First-principles data

crystal; space group; system; functional; remark; result
orthorhombic GaAl3N3P; Amm2, orthorhombic; -; DFT (PBEsol); -; elastic Debye temperature 675.5 K
BaSb2S4; P21/c; -; r²SCAN+rVV10; -; "mean phonon frequency (Ba) 80 cm-1; mean phonon frequency (Sb) 113 cm-1; mean phonon frequency (S) 208 cm-1"
orthorhombic Al4BCP; Imma, orthorhombic; -; DFT (r2SCAN); -; energy of formation -0.24 eV/atom
monoclinic thallium perrhenate; P2_1/c, monoclinic; -; DFT (r2SCAN); -; "mean Bader charge (Tl) 0.90 e; mean Bader charge (Re) 2.92 e; mean Bader charge (O) -0.95 e"
orthorhombic CaGeS2; Pmc2_1, orthorhombic; -; DFT (r2SCAN); -; "field gradient Vzz (Ca) 1.83 ×10²¹ V/m²; field gradient's asymmetry (Ca) 0.50; quadrupole coupling size (Ca) 1.81 MHz; highest NQR line (Ca) 0.377 MHz; field gradient Vzz (Ge) -13.1 ×10²¹ V/m²; field gradient's asymmetry (Ge) 0.06"
orthorhombic Ca3Au2Zn9; Immm, orthorhombic; -; DFT (r2SCAN); -; "mean Bader basin volume (Ca) 13.8 Å³; mean Bader basin volume (Au) 25.5 Å³; mean Bader basin volume (Zn) 18.3 Å³"
a-(ZrO2)0.742(Y2O3)0.195(Ta2O5)0.063; -; -; r²SCAN+rVV10; "a learned potential made the glass; this method failed its lab check; its conductivities tend to be low"; "Allen-Feldman thermal conductivity at 300 K 0.969 W/(m K); thermal diffusivity at 300 K 0.393 mm²/s"
rhombohedral Sc2Mg3Ag3; R3m, rhombohedral; -; DFT (r2SCAN); -; "unscreened plasma energy of free electrons 4.02 eV; least unscreened plasma energy over polarisations 3.93 eV; lowest plasmon 11.69 eV; plasmonic quality −ε1/ε2 at 633 nm 0.39; sunlight absorbed by an opaque piece 37 %; daylight through a 10 nm film 38 %"
Ruddlesden–Popper Sr3Ti2O7; -; (001) slab; DFT (r2SCAN); -; surface energy 0.73 J/m2
triclinic Fe2NbV3(PO4)6; P1, triclinic; -; r²SCAN+U; -; "bulk over shear modulus 2.49; longitudinal sound speed 7.80 km/s; transverse sound speed 3.99 km/s; mean sound speed 4.47 km/s; Debye temperature 575 K; minimum lattice thermal conductivity 1.6 W/(m K)"
trigonal PbMnWO6; P312, trigonal; spins 90° spiral; hybrid DFT (HSE06); -; largest spin moment on one atom 2.959 μB
trigonal Cd4HgZnSe6; P3m1, trigonal; -; DFT (PBEsol); -; "shear modulus (Hill average) 15.68 GPa; Young's modulus (Hill average) 42.82 GPa; elastic constant C11 73.30 GPa; elastic constant C12 43.89 GPa; elastic constant C13 38.15 GPa; elastic constant C33 90.26 GPa"
tetragonal Rb2NaScBr6; I4/m, tetragonal; Br-site S (2-fold site), 1 in 30; r²SCAN+rVV10; -; "computed widest gap near the Fermi level 2.826 eV; computed gap between filled and empty levels 0.000 eV"
Cu3Mn(PO4)4; Pm; -; r²SCAN+U; -; "nearest neighbours (P–O) 1.52 Å; nearest neighbours (Cu–O) 1.82 Å; nearest neighbours (Mn–O) 1.86 Å"
gamma-lithium metaborate; -; B vacancy; r²SCAN with HSE06 band edges; -; "transition level above valence band (+3/+2) 0.82 eV; transition level below conduction band (+3/+2) 8.39 eV; transition level above valence band (+2/+1) 1.54 eV; transition level below conduction band (+2/+1) 7.67 eV; transition level above valence band (+1/0) 2.04 eV; transition level below conduction band (+1/0) 7.17 eV"
cubic Ba4PoTe3; Pm-3m, cubic; +0.8% biaxial strain in the (001) plane; B3LYP; -; computed band gap 2.67 eV
orthorhombic Ca2Bi2O7; Imma, orthorhombic; -; DFT (r2SCAN); -; "hole mass (along c) 2.1 m_e; hole mass (along b) 2.6 m_e; hole mass (along a) 22 m_e"
orthorhombic Ca5ScIn6; Immm, orthorhombic; -; DFT (r2SCAN); -; "interband ε2 (3 eV) 9.2; interband ε2 (5 eV) 5.4"
tetragonal Nb2FeNiSn2; I-42d, tetragonal; -; DFT (r2SCAN); -; "shear modulus 81.8 GPa; Young's modulus 210 GPa; Poisson ratio 0.29; density 8.47 g/cm³; hydrostatic bulk modulus 164 GPa; universal anisotropy index 0.20"
rhombohedral ordered Hg0.5Cd0.5Se; R3m, rhombohedral; -; HSE06 + spin-orbit coupling; -; "hole mass in the heaviest direction 0.88 m_e; hole density of states mass 0.77 m_e; effective density of valence states at 300 K 1.7e+19 per cm³"
rhombohedral ordered Hg0.2Cd0.8S0.4Te0.6; R3m, rhombohedral; on the lattice of HgZn4S2Te3; hybrid DFT (HSE06); -; computed band gap 0.53 eV
trigonal AcHgO6I; P312, trigonal; +3% biaxial strain in the (10-10) plane; DFT (r2SCAN); -; "lowest optical phonon at the zone centre (negative if imaginary) 13.01 cm⁻¹; mean electronic relative permittivity 3.813; long-wavelength refractive index (mean over directions) 1.953"
monoclinic ZrO2; P21/c; Ga on Zr's site next to interstitial F; hybrid DFT (HSE06); -; "net spin moment (charge 0) 0 μB; net spin moment (charge -2) 0 μB"
rhombohedral NaAg2TlCl6; R3, rhombohedral; -; DFT (r2SCAN); -; computed smallest direct gap 1.097 eV